Simulation summary

Within r2SCAN meta-GGA, Zr3In (space group #139) is found to have a ΔHf of -0.3 eV/atom.

Within r2SCAN meta-GGA, Cs2BaOsO6 (space group #225) is found to have a ΔHf of -1.8 eV/atom.

Within SCAN+rVV10, In2BAl2Sb5 (space group #44) is found to have a ΔHf of 0.0 eV/atom.

Within r2SCAN meta-GGA, W2As3 (space group #12) is found to have a ΔHf of -0.1 eV/atom.

AgSnSb2Te4 (space group #10) was studied in r2SCAN+rVV10, where its ΔHf equals -0.1 eV/atom.

Within r2SCAN meta-GGA, Ti2W2C3 (space group #12) is found to have a ΔHf of -0.6 eV/atom.

Within r2SCAN+rVV10+SOC, BaSrCd4In2Ga2 (space group #38) is found to have a ΔHf of -0.4 eV/atom.

Ir2CuAl (space group #123) was studied in MS-PBEl, where its ΔHf equals -0.4 eV/atom.

Within r2SCAN meta-GGA, VNi6Rh (space group #38) is found to have a ΔHf of -0.1 eV/atom.

Bi3RuO7 (space group #20) was studied in r2SCAN meta-GGA, where its ΔHf equals -1.2 eV/atom.

Within DFT-LDA, Cs2AgNbSe4 (space group #70) (remark: doubtful: it includes the strain energy of another functional's geometry) is found to have a ΔHf of -0.9 eV/atom.

Li2CeSnS4 (space group #10) was studied in r2SCAN meta-GGA, where its ΔHf equals -1.4 eV/atom.

Within HSE06 hybrid DFT, Cs2RbMg12As9 (space group #65) is found to have a ΔHf of -0.8 eV/atom.

CsKAs2O4 (space group #5) was studied in SevenNet-0 (machine-learned potential), where its ΔHf equals -1.5 eV/atom.

Within r2SCAN+U+rVV10, Rb2AgCuBr4Cl2 (space group #139) is found to have a ΔHf of -1.1 eV/atom.

Within r2SCAN+U, CoPtSbO6 (space group P42nm) is found to have a ΔHf of -1.2 eV/atom.

Ti5CuGa3 (space group P63/mcm) was studied in r2SCAN meta-GGA, where its ΔHf equals -0.4 eV/atom.

Y6As3PS2 (space group C2/m) was studied in r2SCAN meta-GGA, where its ΔHf equals -2.0 eV/atom.

PbNi2GeO6 (space group #146) was studied in r2SCAN+U, where its ΔHf equals -1.4 eV/atom.

Within r2SCAN meta-GGA, Li2Mn2GeO5 (space group #62) is found to have a ΔHf of -2.0 eV/atom.

LaYAl2 (space group P4/mmm) was studied in DFT (PBEsol), where its ΔHf equals -0.4 eV/atom.

Within r2SCAN meta-GGA, Ti4NbMoNi2 (space group #123) is found to have a ΔHf of -0.2 eV/atom.

La6RhGe2 (space group #189) was studied in r2SCAN meta-GGA, where its ΔHf equals -0.7 eV/atom.

CrBr2Cl (space group C2/m) was studied in r2SCAN+U+rVV10, where its ΔHf equals -1.1 eV/atom.

Within r2SCAN+U, CuNi4O5 (space group #12) is found to have a ΔHf of -1.1 eV/atom.

cristobalite-like boron phosphate was studied in DFT (PBEsol), where its ΔHf equals -2.4 eV/atom.

V6IrSn (space group #200) was studied in r2SCAN meta-GGA, where its ΔHf equals -0.3 eV/atom.

Within r2SCAN meta-GGA, MnPd14Al (space group P4/mmm) is found to have a ΔHf of -0.3 eV/atom.

lithium gallate (space group #92) was studied in r2SCAN meta-GGA, where its ΔHf equals -2.2 eV/atom.

Sr3AlSi3 (space group C2/m) was studied in r2SCAN meta-GGA, where its ΔHf equals -0.5 eV/atom.

Within r2SCAN+U, MgVO3 (space group #2) is found to have a ΔHf of -2.7 eV/atom.

Within r2SCAN+rVV10, pyrite-type CdSe2 (space group #205) is found to have a ΔHf of -0.5 eV/atom.